Simulation summary

orthorhombic Pd3S(001) on a cubic gadolinium stannate (110) substrate
functional: r2SCAN+rVV10 with HSE06 band edges
remark: this method failed a lab check: a barrier's change between two metals on one substrate; 4f levels left out
φBn: 1.74 eV
φBp: 2.81 eV

Ga2Ir4MgNi in P4/mmm, tetragonal
functional: r2SCAN
3d orbital population per Ni atom (occupied states): 8.6
occupied Ni 3d band center relative to the Fermi level: -2.68 eV
5d orbital population per Ir atom (occupied states): 8.2
occupied Ir 5d band center relative to the Fermi level: -3.03 eV
4s orbital population per Ga atom (occupied states): 1.2
occupied Ga 4s band center relative to the Fermi level: -7.93 eV